compound; symmetry; theory; result
Sc2Zn5Al; Amm2; r2SCAN meta-GGA; "interband ε2 (0.5 eV) 74; interband ε2 (0.75 eV) 43; interband ε2 (1 eV) 36; interband ε2 (1.25 eV) 36; interband ε2 (1.5 eV) 29; interband ε2 (2 eV) 17"
Y2Pt2Ga3; C2/m; r2SCAN meta-GGA; "interband ε2 (3 eV) 9.6; interband ε2 (5 eV) 8.5"
CaYPd5P2; P4/mmm; r2SCAN meta-GGA; "interband ε2 (0.5 eV) 29; interband ε2 (0.75 eV) 43; interband ε2 (1 eV) 39; interband ε2 (1.25 eV) 35; interband ε2 (1.5 eV) 32; interband ε2 (2 eV) 22"
tetragonal Al4GaIr3La2; P-4m2; r2SCAN meta-GGA; "interband ε2 (0.5 eV) 82; interband ε2 (0.75 eV) 44; interband ε2 (1 eV) 28; interband ε2 (1.25 eV) 25; interband ε2 (1.5 eV) 26; interband ε2 (2 eV) 16"
tetragonal Sb; I41/amd; r²SCAN+rVV10; "interband ε2 (0.5 eV) 47; interband ε2 (0.75 eV) 53; interband ε2 (1 eV) 30; interband ε2 (1.25 eV) 21; interband ε2 (1.5 eV) 21; interband ε2 (2 eV) 11"
hexagonal CuTmSi; P63/mmc; r2SCAN meta-GGA; "interband ε2 (3 eV) 7.2; interband ε2 (5 eV) 11"
tetragonal NH4AgBr3; P-4m2; r2SCAN meta-GGA; "interband ε2 (0.5 eV) 12; interband ε2 (0.75 eV) 5.9; interband ε2 (1 eV) 3.8; interband ε2 (1.25 eV) 3.6; interband ε2 (1.5 eV) 2.0; interband ε2 (2 eV) 1.4"
tetragonal ZrAsP; P4/nmm; r2SCAN meta-GGA; "interband ε2 (3 eV) 16; interband ε2 (5 eV) 15"
tetragonal RhLaGeSi2; I4mm; r2SCAN meta-GGA; "interband ε2 (3 eV) 17; interband ε2 (5 eV) 9.7"
hexagonal Al12Ir7Ca2; P-6; r2SCAN meta-GGA; "interband ε2 (3 eV) 11; interband ε2 (5 eV) 8.5"
hexagonal Ir2Mg; P63/mmc; r2SCAN meta-GGA; "interband ε2 (3 eV) 15; interband ε2 (5 eV) 7.3"
orthorhombic Sn2AlAu2; Cmc21; r2SCAN meta-GGA; "interband ε2 (3 eV) 13; interband ε2 (5 eV) 5.4"